Simulation summary

| Crystal | Space group | Theory | Result |
|---|---|---|---|
| Rh4PdBe5 | P4/mmm | r2SCAN | PDOS(E_F) of rhodium 4d orbitals per eV per atom of Rh 0.73; PDOS(E_F) of palladium 4d orbitals per eV per atom of Pd 0.16 |
| LaRu₂Al₂B | P4/mmm | r2SCAN | PDOS(E_F) of lanthanum 5d orbitals per eV per atom of La 0.55; PDOS(E_F) of lanthanum 4f orbitals per eV per atom of La 0.060; PDOS(E_F) of ruthenium 4d orbitals per eV per atom of Ru 0.34; PDOS(E_F) of aluminum 3p orbitals per eV per atom of Al 0.20; PDOS(E_F) of boron 2p orbitals per eV per atom of B 0.056 |
| SrSc₂Zn₉ | R3̄m | r2SCAN | PDOS(E_F) of strontium 4d orbitals per eV per atom of Sr 0.60; PDOS(E_F) of scandium 3d orbitals per eV per atom of Sc 1.57; PDOS(E_F) of zinc 3d orbitals per eV per atom of Zn 0.011 |
| Sc8CoAg2 | C2/m | r2SCAN | PDOS(E_F) of scandium 3d orbitals per eV per atom of Sc 0.61; PDOS(E_F) of cobalt 3d orbitals per eV per atom of Co 0.29; PDOS(E_F) of silver 4d orbitals per eV per atom of Ag 0.047 |
| Ti₂Fe₄GaAl | P4/mmm | r2SCAN | PDOS(E_F) of titanium 3d orbitals per eV per atom of Ti 0.20; PDOS(E_F) of iron 3d orbitals per eV per atom of Fe 1.02; PDOS(E_F) of gallium 4s orbitals per eV per atom of Ga 0.014; PDOS(E_F) of gallium 4p orbitals per eV per atom of Ga 0.090; PDOS(E_F) of aluminum 3p orbitals per eV per atom of Al 0.072 |
| Ca₄Zr₃TaN₈ | R3̄m | r2SCAN | PDOS(E_F) of calcium 3d orbitals per eV per atom of Ca 0.15; PDOS(E_F) of zirconium 4d orbitals per eV per atom of Zr 0.22; PDOS(E_F) of tantalum 5d orbitals per eV per atom of Ta 0.39; PDOS(E_F) of nitrogen 2p orbitals per eV per atom of N 0.046 |
| Ti | P6/mmm | r2SCAN | PDOS(E_F) of titanium 3d orbitals per eV per atom of Ti 0.64 |
| Ti₄SnBiN₂ | P6̄m2 | r2SCAN | PDOS(E_F) of titanium 3d orbitals per eV per atom of Ti 0.96; PDOS(E_F) of tin 5s orbitals per eV per atom of Sn 0.032; PDOS(E_F) of tin 5p orbitals per eV per atom of Sn 0.26; PDOS(E_F) of bismuth 6s orbitals per eV per atom of Bi 0.017; PDOS(E_F) of bismuth 6p orbitals per eV per atom of Bi 0.38; PDOS(E_F) of nitrogen 2p orbitals per eV per atom of N 0.062 |
| Mg₄Pt₂Ga₃ | C2/m | r2SCAN | PDOS(E_F) of platinum 5d orbitals per eV per atom of Pt 0.16; PDOS(E_F) of gallium 4s orbitals per eV per atom of Ga 0.044; PDOS(E_F) of gallium 4p orbitals per eV per atom of Ga 0.41 |
| Ca2CoRu3B4 | P-4m2 | r2SCAN | PDOS(E_F) of calcium 3d orbitals per eV per atom of Ca 0.18; PDOS(E_F) of cobalt 3d orbitals per eV per atom of Co 0.51; PDOS(E_F) of ruthenium 4d orbitals per eV per atom of Ru 0.60; PDOS(E_F) of boron 2p orbitals per eV per atom of B 0.12 |
| Sc₃Co₈In | P3m1 | r2SCAN | PDOS(E_F) of scandium 3d orbitals per eV per atom of Sc 0.49; PDOS(E_F) of cobalt 3d orbitals per eV per atom of Co 0.94; PDOS(E_F) of indium 5s orbitals per eV per atom of In 0.039; PDOS(E_F) of indium 5p orbitals per eV per atom of In 0.55 |
| MnFePt6 | P4/mmm | r2SCAN | PDOS(E_F) of manganese 3d orbitals per eV per atom of Mn 0.13; PDOS(E_F) of iron 3d orbitals per eV per atom of Fe 0.42; PDOS(E_F) of platinum 5d orbitals per eV per atom of Pt 0.64 |